Calculations on V3SbRh12 (Im-3m) with PET-OMAD-S (machine-learned potential) yield a conventional cell volume (Z = 2) of 435.9 Å³.
With DFT (r2SCAN), we obtain for SnAlPd6 (P4/mmm) a conventional cell volume (8 atoms) of 122.2 Å³.
With DFT (r2SCAN), we obtain for Ru6PtNi (P4/nmm) a conventional cell volume of 215.3 Å³ and a number of atoms in the cell of 16.
Calculations on AgS2Cl (C2/m) with r2SCAN+rVV10 yield a conventional cell volume (Z = 4) of 358.1 Å³.
Calculations on Al2SiTe (Pna21) with DFT (r2SCAN) yield a conventional cell volume of 422.9 Å³ and a number of atoms in the cell of 16.
Calculations on Mo2HgSe4 (P-3m1) with DFT (r2SCAN) yield a conventional cell volume (Z = 1) of 158.7 Å³ and a volume per atom of 22.67 Å³.
Calculations on Sc2PdAg (P4/mmm) with PET-MAD-S 1.6 (machine-learned potential) yield a conventional cell volume of 75.70 Å³ and a number of formula units Z of 1.
Calculations on Ni3Pt2GeSi3 (Amm2) with PET-OMat-S (machine-learned potential) yield a conventional cell volume of 240.0 Å³, a number of atoms in the cell of 18 and a volume per atom of 13.33 Å³.
Calculations on MoW3O12 (P4mm) with SevenNet-0 (machine-learned potential) yield a conventional cell volume of 231.9 Å³ and a number of formula units Z of 1.
With DFT (r2SCAN), we obtain for MgCoAl4 (Pmma) a conventional cell volume of 192.4 Å³ and a number of formula units Z of 2.
With rMS-RPBEl, we obtain for Au3La3SbP2H3 (R3) a conventional cell volume (hexagonal axes) of 672.7 Å³ and a number of formula units Z of 3.
With DFT (r2SCAN), we obtain for ZnAg2SiO4 (Pc) a conventional cell volume of 207.6 Å³, a number of formula units Z of 2 and a volume per atom of 12.97 Å³.
Calculations on ordered Hf0.5Zr0.5B2 (Pmmm) with DFT (r2SCAN) yield a conventional cell volume (6 atoms) of 60.48 Å³.
With rev-vdW-DF2, we obtain for GeSb2Te4 (R3m) a conventional cell volume (hexagonal axes, Z = 3) of 654.4 Å³.
With DFT (r2SCAN), we obtain for Cu3Pd6Ni2 (P-1) a conventional cell volume of 147.6 Å³, a number of atoms in the cell of 11 and a volume per atom of 13.42 Å³.
Calculations on Al5NAs2Sb2 (Cm) with SevenNet-l3i5 (machine-learned potential) yield a conventional cell volume of 470.1 Å³ and a number of atoms in the cell of 20.
With DFT-PBEsol, we obtain for HfTi2VO8 (P2) a conventional cell volume of 141.3 Å³ and a number of formula units Z of 1.
With PBE+U, we obtain for RbNa2Ni3F9 (P63/mmc) a conventional cell volume of 407.1 Å³, a number of formula units Z of 2 and a volume per atom of 13.57 Å³.
With SCAN, we obtain for SnSi3 (P3m1) a conventional cell volume of 93.26 Å³ and a number of formula units Z of 1.
With RPBE+D3, we obtain for simple hexagonal Sn a conventional cell volume (1 atom) of 28.13 Å³.
With BLYP, we obtain for hcp Ho a conventional cell volume (2 atoms) of 64.58 Å³.
With DFT-PBEsol, we obtain for Pb2HgMgAs3P (P1) a conventional cell volume of 228.1 Å³ and a number of formula units Z of 1.
Calculations on beta-AlPt with DFT-PBE yield a conventional cell volume of 29.59 Å³, a number of formula units Z of 1 and a volume per atom of 14.80 Å³.
With r2SCANh, we obtain for Sn3CdCs2Se8 (P212121) a conventional cell volume (Z = 4) of 1984 Å³.